Calculated properties

1. tin (100)/niobium pentoxide (100) interface: r2SCAN+rVV10 separation between the metal and substrate slabs 2.34 Å
2. Au(111) on TiO2(100) (rutile structure): r2SCAN+rVV10 separation between the metal and substrate slabs 2.68 Å
3. palladium (111)/C49-type titanium disilicide (111) interface: r2SCAN+rVV10 separation between the metal and substrate slabs 1.48 Å
4. nickel (111)/Sr-terminated strontium hafnate (101) interface: r2SCAN+rVV10 separation between the metal and substrate slabs 2.45 Å
5. gold (001)/strontium orthotitanate (001) interface: r2SCAN+rVV10 separation between the metal and substrate slabs 2.53 Å
6. calcium (001)/sodium chloride (110) interface: r2SCAN+rVV10 separation between the metal and substrate slabs 2.93 Å
7. titanium aluminide (101)/magnesium aluminate (001) interface: r2SCAN+rVV10 separation between the metal and substrate slabs 2.09 Å
8. Ru(0001) on Sr-ended SrHfO3(010) (orthorhombic perovskite structure): r2SCAN+rVV10 separation between the metal and substrate slabs 2.36 Å
9. Ta(110) on ZrO2(210) (polar orthorhombic hafnia structure): r2SCAN+rVV10 separation between the metal and substrate slabs 1.37 Å
10. silver (001)/lanthanum indate (010) interface: r2SCAN+rVV10 separation between the metal and substrate slabs 1.53 Å
11. Nb(110) on HfSi(210) (FeB structure): r2SCAN+rVV10 separation between the metal and substrate slabs 1.92 Å
12. rhodium (001)/hafnium silicate (100) interface: r2SCAN+rVV10 separation between the metal and substrate slabs 1.92 Å